First-principles data

r²SCAN+rVV10, against HSE06's band edges run on CuP2 in P21/c, interstitial H finished: acceptor level above the VBM = 0.78 eV, deepest defect level measured from the nearest band edge = 0.72 eV
r²SCAN, against HSE06's band edges run on CaO3 in Aea2, Ca-site Li (Li_{Ca}) finished: acceptor level above the VBM = 1.55 eV, deepest defect level measured from the nearest band edge = 1.55 eV
r²SCAN, against HSE06's band edges run on Bi2O2Te in I4/mmm, Bi-site Mn (Mn_{Bi}) finished: acceptor level above the VBM = 0.15 eV, deepest defect level measured from the nearest band edge = 0.15 eV
r²SCAN, against HSE06's band edges run on MgCdS2 in P-4m2, Cd-site Ag (Ag_{Cd}) finished: acceptor level above the VBM = 1.40 eV, deepest defect level measured from the nearest band edge = 1.40 eV
r²SCAN+rVV10, against HSE06's band edges run on PbS in Cmcm, interstitial O finished: acceptor level above the VBM = 1.07 eV, deepest defect level measured from the nearest band edge = 0.54 eV
r²SCAN+rVV10, against HSE06's band edges run on Cd4Te3Se in Pmm2, Cd-site Ag (Ag_{Cd}) finished: acceptor level above the VBM = 0.38 eV, deepest defect level measured from the nearest band edge = 0.38 eV
r²SCAN+rVV10, against HSE06's band edges run on wurtzite CdTe, Cd-site Cu (Cu_{Cd}) finished: acceptor level above the VBM = 0.54 eV, deepest defect level measured from the nearest band edge = 0.54 eV
r²SCAN+rVV10, against HSE06's band edges run on CdAlAsSe in R3m, Cd-site K (K_{Cd}) finished: acceptor level above the VBM = 1.08 eV, deepest defect level measured from the nearest band edge = 0.93 eV